DFT results

- La2MgZrO6 [P21/c]: r2SCAN meta-GGA second-order elastic constant C11 272 GPa, second-order elastic constant C12 103 GPa, second-order elastic constant C13 106 GPa, second-order elastic constant C22 225 GPa, second-order elastic constant C23 98.2 GPa, second-order elastic constant C33 231 GPa
- Co2S3 (cobalt sulfide) [R-3, No. 148]: r2SCAN meta-GGA volume per atom 15 A^3/atom
- CdZnSeTe [R3m, No. 160]: Stillinger-Weber (force field) frequency of the lowest Γ-point optical mode (negative values denote imaginary frequencies) 69.04 cm^-1
- Sb4SeS5 [Pmn21], carriers: electrons: HSE06 hybrid DFT effective mass m* of electrons along the axis of smallest mass from the HSE06 hybrid functional 0.18 mₑ, maximum eigenvalue of the electron effective mass tensor at the HSE06 level 8.27 mₑ, assured electron density-of-states effective mass (HSE06) 1.46 mₑ, HSE06 conduction-band complexity factor 5.7, assured n-type complexity factor calculated with the HSE06 hybrid functional 5.7, smallest HSE06-calculated vertical energy difference between the electron band and the next band near the CB edge 0.00 eV
- InSnTe [R-3m], holes: HSE06+SOC thermoelectric power (TEP) at 600 K with doping of 1e+18 per cubic centimetre 152 μV/K, thermoelectric power (TEP) at 600 K with doping of 1e+19 per cubic centimetre 245 μV/K, thermoelectric power (TEP) at 600 K with doping of 1e+20 per cubic centimetre 108 μV/K
- BaRu2Si2 (barium ruthenium silicide) [Fddd, No. 70]: r2SCAN meta-GGA ε″ (interband, 0.5 eV) 38, ε″ (interband, 0.75 eV) 27, ε″ (interband, 1 eV) 23, ε″ (interband, 1.25 eV) 17, ε″ (interband, 1.5 eV) 14, ε″ (interband, 2 eV) 14
- Ba-Ag-Au compound Ba2AgAu7 [P-4m2, No. 115]: r2SCAN meta-GGA mean Bader basin volume V_Bader of Ba 26.0 Å^3, mean Bader basin volume V_Bader of Ag 20.8 Å^3, mean Bader basin volume V_Bader of Au 24.4 Å^3
- Ti8Co17Al7 [Fm-3m]: r2SCAN meta-GGA largest atomic magnetic moment 2.27 μB, J_s 0.42 T, absolute spin polarisation at the Fermi level 100 %, ferromagnetic stabilization energy relative to the lowest competing magnetic order 11 meV per magnetic atom
- CuRuTeO6 [C2/c, No. 15]: r2SCAN meta-GGA (remark: without LO-TO splitting) highest Γ-point phonon frequency 644 cm^-1
- BaSnVF6 (barium tin vanadium fluoride) [P1, No. 1]: r2SCAN+U second-order elastic constant C11 71.5 GPa, second-order elastic constant C12 42.3 GPa, second-order elastic constant C13 33.5 GPa, second-order elastic constant C22 84.6 GPa, second-order elastic constant C23 31.5 GPa, second-order elastic constant C33 55.4 GPa
- Y2Ti2Si3 [I213]: r2SCAN meta-GGA magnetization M 0.0 μB per atom
- Li6NBr3 [Ibca, No. 73], vacant Li site (VLi), 16f (0.11, 0.11, 0.46): r2SCAN with HSE06 band edges full width at half maximum of the emission band at 300 K for electron capture at charge 0 0.53 eV
- Mn-Pd compound MnPd [Pm-3m, No. 221]: revPBE formation enthalpy -0.4 eV per atom
- ZrRu3C [Pm-3m]: SOGGA formation enthalpy -0.4 eV per atom
- monoclinic LaNbO4, small hole polaron: r2SCAN meta-GGA trapping energy 0.47 eV, level energy relative to the VBM (E − E_VBM) 1.64 eV, lattice deformation energy 1.17 eV, activation energy for hopping 0.16 eV
- Ta-Ni-Al-In compound Ta2Ni2AlIn [P-4m2, No. 115]: DFT (PBEsol) formation enthalpy -0.2 eV per atom